DFT results

r2SCAN+rVV10 run on cobalt monosilicide (100) deposited on hafnium tritelluride (001) finished: work of separation (WoS) = 0.997 J/m2, shortest distance across the interface = 2.57 angstrom, contact potential difference = -0.430 eV
r2SCAN+rVV10 run on magnesium sulfide (100) deposited on tin dioxide (100) finished: work of separation (WoS) = 0.52 J/m2, shortest distance across the interface = 2.12 angstrom, interface dipole barrier = -0.54 eV
r2SCAN+rVV10 run on MgAl2C2(10-11) deposited on barium peroxide (110) finished: work of separation (WoS) = 0.76 J/m2, shortest distance across the interface = 1.91 angstrom, interface dipole barrier = 3.00 eV
r2SCAN+rVV10 run on Pnnm PtO2(010) on Fm-3m KF(100) finished: work of separation (WoS) = 0.233 J/m2, shortest distance across the interface = 2.76 angstrom, interface dipole barrier = 0.873 eV
r2SCAN+rVV10 run on osmium diantimonide (110) deposited on gallium arsenide (110) finished: work of separation (WoS) = 0.964 J/m2, shortest distance across the interface = 2.55 angstrom, interface dipole barrier = -0.408 eV
r2SCAN+rVV10 run on Cu3Au(111)/sodium fluoride (001) interface (remark: this method failed a lab check: a work of adhesion's change between two substrates) finished: interfacial cleavage energy = 0.38 J/m2, min(W_sep, 2γ_metal) = 0.38 J/m2, angle of contact = 140 degrees
r2SCAN+rVV10 run on cadmium germanium arsenide (101) deposited on tungsten diselenide (0001) finished: work of separation (WoS) = 0.223 J/m2, shortest distance across the interface = 3.22 angstrom, interface dipole barrier = 0.0881 eV
r2SCAN+rVV10 run on C2/m Sr2Ru3O10(100) on Pmc21 AlInN2(010) [wurtzite (10-10)] (remark: this method failed a lab check: work of separation) finished: work of separation (WoS) = 1.81 J/m2
r2SCAN+rVV10 run on iron carbide (110) deposited on KNdS2(10-14) (remark: this method failed a lab check: work of separation) finished: work of separation (WoS) = 1.44 J/m2
r2SCAN+rVV10 run on cobalt monoboride (210) deposited on strontium stannate (101) (remark: this method failed a lab check: work of separation) finished: work of separation (WoS) = 1.98 J/m2
r2SCAN+rVV10 run on Ta4AlC3(0001) deposited on zirconium carbide (100) finished: work of separation (WoS) = 3.31 J/m2, shortest distance across the interface = 2.23 angstrom, contact potential difference = 0.807 eV
r2SCAN+rVV10 run on Si3Ge(112) [diamond structure (110)] deposited on potassium lutetium sulfide (10-14) finished: work of separation (WoS) = 0.699 J/m2, shortest distance across the interface = 2.28 angstrom, interface dipole barrier = 1.64 eV